First-principles data

| Formula | Symmetry | Case | Theory | First-shell O bond distance (max.) [Å] | Relative change in the (001) interplanar spacing [%] |
|---|---|---|---|---|---|
| MgZnO2 | Cmmm | -0.5% biaxial strain in the (001) plane | r2SCAN | 2.008 | 0.504 |